Calculated properties

HSE06 hybrid DFT gives P on O's site in amorphous Si2N2O (mean over sites) (remark: this method failed its lab check in oxides; a learned potential made the glass) an ε(+1/0) − E_v of 1.67 eV, an E_c − ε(+1/0) of 3.02 eV, an ε(0/-1) − E_v of 2.08 eV, an E_c − ε(0/-1) of 2.60 eV, an ε(+1/-1) − E_v of 1.88 eV and an E_c − ε(+1/-1) of 2.81 eV. r2SCAN+rVV10 with HSE06 band edges gives the point defect Al_{Zn} in orthorhombic Cd2ZnTe2Se (Cmc21) an ε(+1/0) − E_v of 1.73 eV and an E_c − ε(+1/0) of 0.02 eV. HSE06 hybrid DFT predicts that the (Sr_{Hf} + La_{Hf}) complex in monoclinic HfO2 (P21/c) (remark: the host may rearrange around La_Hf–Sr_Hf(-1)) has an ε(-1/-3) − E_v of 1.61 eV and an E_c − ε(-1/-3) of 4.08 eV. HSE06 hybrid DFT predicts that interstitial H in AgGa3As2Se2 (P-4m2) has an ε(+1/0) − E_v of 0.94 eV and an E_c − ε(+1/0) of 0.00 eV. DD-RSH-CAM gives Y on Sr's site in SrLaAgSe2S (Cmcm) an ε(+1/0) − E_v of 2.51 eV and an E_c − ε(+1/0) of 0.05 eV. HSE06 hybrid DFT gives the point defect O_{Sb} in orthorhombic Sr2MgBiSb (Cmc21) an ε(+1/0) − E_v of 0.78 eV, an E_c − ε(+1/0) of 0.39 eV, an ε(0/-1) − E_v of 1.09 eV and an E_c − ε(0/-1) of 0.09 eV. r2SCAN+rVV10 with HSE06 band edges gives the point defect Ti_{Al} in tetragonal CuAlBr4 (P-42c) an ε(+1/0) − E_v of 1.31 eV, an E_c − ε(+1/0) of 2.67 eV, an ε(0/-1) − E_v of 2.96 eV and an E_c − ε(0/-1) of 1.02 eV. HSE06 hybrid DFT gives interstitial Al in InAlP2 (P-4m2) an ε(+3/+2) − E_v of 1.04 eV, an E_c − ε(+3/+2) of 1.23 eV, an ε(+2/+1) − E_v of 1.42 eV, an E_c − ε(+2/+1) of 0.85 eV, an ε(+1/-1) − E_v of 2.06 eV and an E_c − ε(+1/-1) of 0.21 eV. r2SCAN with HSE06 band edges predicts that O vacancy in ZrP2O7 (Pnnm) (site 8h at 0.2 0.93 0.27) (remark: further charges may be stable; The perfect crystal gains by a distortion that a defect or a carrier set off in another calculation, so it is probably unstable at 0 K, and these numbers are for the undistorted form) has an ε(+2/+1) − E_v of 1.79 eV, an E_c − ε(+2/+1) of 4.28 eV, an ε(+1/0) − E_v of 2.40 eV, an E_c − ε(+1/0) of 3.67 eV, an ε(0/-1) − E_v of 5.72 eV and an E_c − ε(0/-1) of 0.35 eV. r2SCAN meta-GGA gives the point defect N_{O} in argutite (GeO2) (remark: the host may rearrange around N_O(+4)) an ε(+4/0) − E_v of -0.62 eV. HSE06 hybrid DFT predicts that the point defect V_{Sb} in tetragonal KCdSb (P4/nmm) (remark: further charges may be stable) has an ε(+1/0) − E_v of 0.36 eV and an E_c − ε(+1/0) of 0.01 eV. r2SCAN with HSE06 band edges gives the point defect V_{O} in triclinic Ga3AlO6 (P-1) (crystallographic site 2i, (x, y, z) = (0.23, 0.33, 0.39)) (remark: further charges may be stable) an ε(+2/0) − E_v of 2.79 eV and an E_c − ε(+2/0) of 1.84 eV. r2SCAN with HSE06 band edges gives S vacancy in Ga4SnS7 (Pc) (site 2a at 0.36 0.42 0.69) an ε(+2/0) − E_v of 0.80 eV, an E_c − ε(+2/0) of 2.45 eV, an ε(0/-1) − E_v of 2.44 eV, an E_c − ε(0/-1) of 0.80 eV, an ε(-1/-2) − E_v of 2.51 eV and an E_c − ε(-1/-2) of 0.73 eV. HSE06 hybrid DFT gives the point defect H_{i} in black P (remark: further charges may be stable) an ε(+1/-1) − E_v of 0.39 eV. r2SCAN with HSE06 band edges gives the point defect Al_{Sn} in orthorhombic TiSn7O16 (Immm) (crystallographic site 4i, (x, y, z) = (0, 0, 0.25)) an ε(0/-1) − E_v of 0.78 eV and an E_c − ε(0/-1) of 2.61 eV. HSE06 hybrid DFT predicts that the point defect Se_{Sb} in orthorhombic PtSiSb (Pbca) has an ε(+1/0) − E_v of 0.38 eV and an E_c − ε(+1/0) of 0.00 eV.